Computed values

Task: estimate the r²SCAN result for the Mössbauer signal from 121Sb nuclei in orthorhombic Ti2TaSb in Ama2.
Answer: isomer shift against InSb (Sb) 3.22 mm/s, quadrupole coupling (Sb) -0.25 mm/s, field gradient Vzz (Sb) 0.58 ×10²¹ V/m² and field gradient's asymmetry (Sb) 0.01

Q: What does r²SCAN give for the Mössbauer signal from 121Sb nuclei in cubic NaLi2Sb in Fm-3m?
A: The isomer shift against InSb (Sb) is 1.88 mm/s and the quadrupole coupling (Sb) is 0.00 mm/s.

Task: estimate the r²SCAN+rVV10 result for the Mössbauer signal from 121Sb nuclei in orthorhombic AgSbSBr2 in Cmcm.
Answer: isomer shift against InSb (Sb) -7.07 mm/s, quadrupole coupling (Sb) 6.42 mm/s, field gradient Vzz (Sb) 14.6 ×10²¹ V/m² and field gradient's asymmetry (Sb) 0.99

Task: estimate the r²SCAN+rVV10 result for the 121Sb Mössbauer spectrum of SrZnSbI in R-3m.
Answer: isomer shift against InSb (Sb) 1.36 mm/s, quadrupole coupling (Sb) 3.38 mm/s, field gradient Vzz (Sb) -7.70 ×10²¹ V/m² and field gradient's asymmetry (Sb) 0.00

Task: estimate the r²SCAN+rVV10 result for the 121Sb Mössbauer spectrum of CuSbAs2 in I-42d.
Answer: isomer shift against InSb (Sb) -0.88 mm/s, quadrupole coupling (Sb) 0.24 mm/s, field gradient Vzz (Sb) -0.55 ×10²¹ V/m² and field gradient's asymmetry (Sb) 0.00

Q: What does r²SCAN+rVV10 give for the Mössbauer signal from 121Sb nuclei in orthorhombic SbSeI in Pnma?
A: The isomer shift against InSb (Sb) is -6.28 mm/s, the quadrupole coupling (Sb) is 7.92 mm/s, the field gradient Vzz (Sb) is -18.1 ×10²¹ V/m² and the field gradient's asymmetry (Sb) is 0.09.

Task: estimate the r²SCAN result for the 121Sb Mössbauer spectrum of Ba3BiSb2O9 in P-3m1.
Answer: isomer shift against InSb (Sb) 2.56 mm/s, quadrupole coupling (Sb) 1.63 mm/s, field gradient Vzz (Sb) -3.72 ×10²¹ V/m² and field gradient's asymmetry (Sb) 0.00

Task: estimate the r²SCAN result for the Mössbauer signal from 121Sb nuclei in hexagonal Pt2GaSb in P-6m2.
Answer: isomer shift against InSb (Sb) 0.50 mm/s, quadrupole coupling (Sb) -1.23 mm/s, field gradient Vzz (Sb) 2.80 ×10²¹ V/m² and field gradient's asymmetry (Sb) 0.00

Task: estimate the r²SCAN result for the 121Sb Mössbauer spectrum of Pd8GeSb2 in C2/m.
Answer: isomer shift against InSb (Sb) 1.69 mm/s, quadrupole coupling (Sb) -1.58 mm/s, field gradient Vzz (Sb) 3.61 ×10²¹ V/m² and field gradient's asymmetry (Sb) 0.44

Q: What does r²SCAN+rVV10 give for the Mössbauer signal from 121Sb nuclei in Cs2AgSbCl6 double perovskite in Fm-3m?
A: The isomer shift against InSb (Sb) is -10.32 mm/s and the quadrupole coupling (Sb) is 0.00 mm/s.

Task: estimate the r²SCAN+rVV10 result for the 121Sb Mössbauer spectrum of CaMn2Sb2 in P-3m1.
Answer: isomer shift against InSb (Sb) 1.66 mm/s, quadrupole coupling (Sb) 0.27 mm/s, field gradient Vzz (Sb) -0.61 ×10²¹ V/m² and field gradient's asymmetry (Sb) 0.00

Task: estimate the r²SCAN result for the 121Sb Mössbauer spectrum of Pd9Bi2Sb in P4/mmm.
Answer: isomer shift against InSb (Sb) 0.75 mm/s, quadrupole coupling (Sb) 0.35 mm/s, field gradient Vzz (Sb) -0.80 ×10²¹ V/m² and field gradient's asymmetry (Sb) 0.00

Q: What does r²SCAN give for the Mössbauer signal from 121Sb nuclei in orthorhombic Sr2Rh3Sb4 in Fmmm?
A: The isomer shift against InSb (Sb) is -0.38 mm/s, the quadrupole coupling (Sb) is 9.83 mm/s, the field gradient Vzz (Sb) is -22.4 ×10²¹ V/m² and the field gradient's asymmetry (Sb) is 0.20.